| Crystal | Space group | Case | Functional | Result |
|---|---|---|---|---|
| TaAlEu$_{2}$O$_{6}$ | Fm-3m, #225 | - | DFT-HSE06 | computed smallest direct band-gap energy E$_{g}$,dir 2.12 eV; mass per unit volume 8.56 g/cc |
| ordered Mg$_{0.5}$Zn$_{0.5}$O | Cm, #8 | Cm atomic arrangement | SevenNet-0 (machine-learned potential) | atomic volume 12.3 Å3/atom |
| calcium orthostannate | Pbam, #55 | - | r2SCAN+rVV10 | total magnetic moment per atom 0.00 μ_B/atom |
| Ac2O2Te | Amm2 | - | r2SCAN+rVV10, averaged at 300 K | mean hole effective mass m$_{h}$* 0.69 m_0 |